First-principles data

At the PET-OMAD-S (machine-learned potential) level, Ir3S8 (R-3) shows a unit-cell volume (hexagonal axes) of 531.9 Å³ and a number of formula units Z of 3. According to PBEsol, NaAu3GeTe4 (P-43m) has a unit-cell volume (Z = 1) of 273.8 Å³ and a volume per atom of 30.42 Å³. At the r2SCAN+rVV10 level, KNbTe2 (R3m) shows a unit-cell volume (hexagonal axes, 12 atoms) of 334.4 Å³. At the r2SCAN level, Ni8AgAu3 (P-6m2) shows a unit-cell volume of 158.6 Å³ and a number of formula units Z of 1. According to PBEsol, Sn3SeTe2 (I4/mmm) has a unit-cell volume of 354.5 Å³ and a number of formula units Z of 2. According to r2SCAN, Ta11Ga4 (P2/m) has a unit-cell volume of 513.6 Å³ and a number of atoms in the cell of 30. According to PBEsol, Mg6TeSO12 (R-3) has a unit-cell volume (hexagonal axes) of 621.6 Å³ and a number of atoms in the cell of 60. According to PBEsol, TiPdSi2 (P21/m) has a unit-cell volume of 117.9 Å³ and a number of formula units Z of 2. At the r2SCAN level, Sc2InYN4 (Cmmm) shows a unit-cell volume of 200.9 Å³ and a number of atoms in the cell of 16. At the LAK level, Ta2WV (P4/mmm) shows a unit-cell volume of 68.28 Å³, a number of formula units Z of 1 and a volume per atom of 17.07 Å³. According to revTPSS, Ti2VC3 (P-3m1) has a unit-cell volume (Z = 1) of 57.85 Å³. According to PET-OMat-S (machine-learned potential), HfW3Si3Ge (Pm) has a unit-cell volume (Z = 1) of 122.8 Å³.